Calculated properties

Y2HfAs3 [P-3m1] was studied in r2SCAN, where its C_abs/V of a small sphere in water (400–700 nm) equals 11 μm²/μm³ and its C_abs/V of a small sphere in water (700–1350 nm) equals 11 μm²/μm³.
Within r2SCAN, Mg3Rh3Sn [#166] is found to have a bulk elastic modulus of 120 GPa.
Within LDA, Ir2TaV5 [#115] is found to have a DOS near EF (about ±0.2 eV) of 0.692 states/eV per atom.
the Pt(110)/α-In2Se3 monolayer (tetrahedral In down) contact was studied in r²SCAN+rVV10 (remark: the sheet didn't stay whole), where its work per unit area to rigidly separate the interface equals 1.903 J/m2, its vertical distance between the monolayer and the surface equals 2.118 Å and its contact work function equals 5.313 eV.
a (111)-oriented cubic Ag2O surface [#224] (O-terminated, with 4 Ag beneath, from the bulk band edges) was studied in HSE06, where its valence band maximum below the vacuum level equals 5.7 eV.
F7LaSr2 [#156] was studied in r2SCAN, where its powder SHG coefficient equals 0.27 pm/V, its max. d_SHG (all polarizations parallel) equals 0.39 pm/V and its Miller δ equals 0.093 pm/V.
Within PET-OMAD-S (machine-learned potential), MgCd2Se3 [P-3m1] is found to have an elastic stiffness coefficient c44 of 36.67 GPa, a Hill-averaged Poisson ratio of 0.288, a longitudinal sound velocity vl (polycrystalline) of 4.241 km/s, a transverse wave speed cT in a polycrystalline solid of 2.313 km/s and an elastic Debye temperature θD of 275.4 K.
AsGe5La8 [#82] was studied in r2SCAN, where its shortest La–Ge distance equals 3.06 Å and its shortest La–As distance equals 3.08 Å.